Calculated properties

According to r2SCAN+rVV10, NiAl2Te4 (R-3m) has a sliding barrier ΔE_slide of 1.31 meV Å⁻² and an interlayer sliding barrier (at the harder gap if there are two) of 1.31 meV Å⁻². At the r2SCAN+rVV10 level, Ta2FeS6 (#12) shows a sliding barrier ΔE_slide of 2.91 meV Å⁻² and an interlayer sliding barrier (at the harder gap if there are two) of 2.91 meV Å⁻². At the r2SCAN+D4 level, Bi2S3 (#166) shows a sliding barrier ΔE_slide of 1.68 meV Å⁻² and an interlayer sliding barrier (at the harder gap if there are two) of 1.68 meV Å⁻². At the r2SCAN+U+rVV10 level, Al16Cu16Si4O41 (#8) shows a sliding barrier ΔE_slide of 2.68 meV Å⁻² and an interlayer sliding barrier (at the harder gap if there are two) of 2.68 meV Å⁻². At the rev-vdW-DF2 level, BO (#166) shows a sliding barrier ΔE_slide of 2.97 meV Å⁻² and an interlayer sliding barrier (at the harder gap if there are two) of 2.97 meV Å⁻². According to r2SCAN+U+rVV10, Ca2CuO2Br2 (P4/mnc) has a sliding barrier ΔE_slide of 0.43 meV Å⁻² and an interlayer sliding barrier (at the harder gap if there are two) of 0.43 meV Å⁻². According to r2SCAN+D4, anti-CdCl2-type Y2C has a sliding barrier ΔE_slide of 8.88 meV Å⁻² and an interlayer sliding barrier (at the harder gap if there are two) of 8.88 meV Å⁻². According to r2SCAN+rVV10, Y2Cs2S3 (#166) has a sliding barrier ΔE_slide of 0.11 meV Å⁻² and an interlayer sliding barrier (at the harder gap if there are two) of 0.11 meV Å⁻². At the r2SCAN+rVV10 level, Na3C26(BH4)2 (#1) shows a sliding barrier ΔE_slide of 0.02 meV Å⁻² and an interlayer sliding barrier (at the harder gap if there are two) of 0.02 meV Å⁻².